Computed values

1. Co$_2$Ni$_5$Pd$_2$ in C2/m: r²SCAN E$_{hull}$ 51 meV/atom, cohesive energy E$_c$ 4.51 eV atom⁻¹, total DOS at the Fermi energy 0.84 per eV per atom, unrenormalised electronic heat capacity coefficient 17.82 mJ/(mol K²), density 9.89 g cm⁻³
2. MoPd$_3$Pt$_{12}$ in P4/mmm: r²SCAN E$_{hull}$ 17 meV/atom, cohesive energy E$_c$ 5.49 eV atom⁻¹, total DOS at the Fermi energy 1.37 per eV per atom, unrenormalised electronic heat capacity coefficient 51.5 mJ/(mol K²), density 18.86 g cm⁻³, heat of formation with spin-orbit effects included -0.104 eV atom⁻¹